DFT results

Crystal; Symmetry; System; Method; Remark; Result
tetragonal TiAl(101) deposited on hexagonal LiO(10-10); -; -; r²SCAN+rVV10; -; "shortest distance across 1.77 Å; interface dipole 1.92 eV"
Y3ZrSb5; P6_3/mcm; -; r²SCAN+rVV10; -; "unscreened plasma energy of free electrons 3.24 eV; least unscreened plasma energy over polarisations 1.98 eV; lowest plasmon 15.59 eV; sunlight absorbed by an opaque piece 47 %; daylight through a 10 nm film 20 %; width of hyperbolic range 0.00 eV"
SnNb3S6; P6_3/mcm; -; HSE06 with spin–orbit coupling; -; "undoped conductivity over relaxation time (a, 300 K) 180 ×10¹⁸ per Ω m s; undoped conductivity over relaxation time (a, 600 K) 180 ×10¹⁸ per Ω m s; undoped conductivity over relaxation time (a, 900 K) 180 ×10¹⁸ per Ω m s; undoped conductivity over relaxation time (c, 300 K) 3.8 ×10¹⁸ per Ω m s; undoped conductivity over relaxation time (c, 600 K) 4.3 ×10¹⁸ per Ω m s; undoped conductivity over relaxation time (c, 900 K) 5.1 ×10¹⁸ per Ω m s"
LiSm2OsO6; P2_1/c; -; r²SCAN; -; "mean Bader basin volume (Li) 2.9 Å³; mean Bader basin volume (Sm) 14.8 Å³; mean Bader basin volume (Os) 10.4 Å³; mean Bader basin volume (O) 12.6 Å³"
LaRh2B2C; I4/mmm; -; r²SCAN; -; "unscreened plasma energy of free electrons 4.45 eV; least unscreened plasma energy over polarisations 3.63 eV; lowest plasmon 12.24 eV; sunlight absorbed by an opaque piece 47 %; daylight through a 10 nm film 24 %; width of hyperbolic range 0.00 eV"
non-crystalline (SnO2)0.5(GeO2)0.3(ZnO)0.2; -; -; r²SCAN+rVV10; a learned potential made the glass; "harmonic heat capacity (500 K) 0.502 J/(g K); harmonic heat capacity (600 K) 0.520 J/(g K)"
K2DyTmS4; P2/m; -; HSE06; 4f levels left out; computed least direct gap 3.23 eV
CaCo5P3; Cmcm; -; r²SCAN; -; "log moment slope with log volume 2.10; hydrostatic bulk modulus 174 GPa"
layered perovskite Li2La2Ti3O10; -; -; r²SCAN; -; "energy above hull 15 meV/atom; cohesive energy 6.50 eV/atom; density 5.06 g/cm³"
Ni3O4; Cmmm; temp. 600 K; r²SCAN+U; -; "median free path (heat carriers) 21 nm; median speed (heat carriers) 3.8 km/s; median lifetime (heat carriers) 5.2 ps"
cubic Ag(100) deposited on orthorhombic Ta5B6(010); -; -; r²SCAN+rVV10; -; shortest distance across 2.12 Å
Y2CuFeO5; Pmn21; -; r²SCAN+U; -; energy of formation -2.8 eV/atom
CaLa2MgRu; P4/mmm; -; r²SCAN; -; energy of formation -0.1 eV/atom
PtCoZnGa; F-43m; -; PBEsol; not the ground state; lowest optical phonon at the zone centre (negative if imaginary) 145.7 cm⁻¹
ZrCo4Ni; F-43m; -; r²SCAN with spin–orbit coupling; -; "orbital moments (spins along a, Zr) -0.013 μB; orbital moments (spins along a, Co) 0.075 μB; orbital moments (spins along a, Ni) 0.056 μB"
Zr2Bi; I4/mmm; -; r²SCAN; -; "field gradient Vzz (Bi) -2.45 ×10²¹ V/m²; field gradient's asymmetry (Bi) 0.00; quadrupole coupling size (Bi) 25.0 MHz; highest NQR line (Bi) 4.17 MHz"